Calculated properties

When covellite CuS [P63/mmc] is calculated with B3LYP, the total magnetic moment per formula unit is 0.00 μB.

We ran r²SCAN on V2Rh3Cu intermetallic [P2/m] and found that its total magnetic moment per formula unit is 0.00 μB.

When K2FeC2O6 [Fdd2] is calculated with r²SCAN, the total magnetic moment per formula unit is 0.00 μB.

When tantalum vanadium oxide (Ta2V4O9) [P-3c1] is calculated with r²SCAN, the total magnetic moment per formula unit is 0.00 μB.

When η-carbide Mo3Co3C is calculated with PBE, the total magnetic moment per formula unit is 3.37 μB.

We ran PBE+U on CsFeTe2O6 [P63mc] (remark: another spin order may be lower) and found that its total magnetic moment per formula unit is 5.0 μB.

We ran r2SCAN+rVV10 on barium silver oxide (BaAg2O4) [Cmmm] and found that its total magnetic moment per formula unit is 0.00 μB.

We ran r²SCAN on MnPd4Pt2 intermetallic [P1] and found that its total magnetic moment per formula unit is 0.00 μB.

We ran PBEsol on WCo4Rh4 intermetallic [Cm] (remark: another spin order may be lower) and found that its total magnetic moment per formula unit is 5.46 μB.

When barium lanthanum aluminum oxide (BaLaAlO4) [I4mm] is calculated with r²SCAN, the total magnetic moment per formula unit is 0.00 μB.

We ran PBE on zirconium chromium rhenium boride (Zr2CrRe2B6) [C2/c] and found that its total magnetic moment per formula unit is 0.00 μB.

When Ba3SrMn2O6 [C2] is calculated with r²SCAN (remark: another spin order may be lower), the total magnetic moment per formula unit is 6.99 μB.

We ran PBE on potassium gold selenide (KAuSe) [Cmcm] and found that its total magnetic moment per formula unit is 0.00 μB.

We ran PBEsol on Sc2V2CoCu [P4/mmm] (remark: another spin order may be lower) and found that its total magnetic moment per formula unit is 0.66 μB.

When strontium mercury tin sulfide (SrHgSnS4) [I-4] is calculated with r²SCAN, the total magnetic moment per formula unit is 0.00 μB.

When W2MnPd9 intermetallic [P4/mmm] is calculated with r2SCAN+rVV10 (remark: another spin order may be lower), the total magnetic moment per formula unit is 7.20 μB.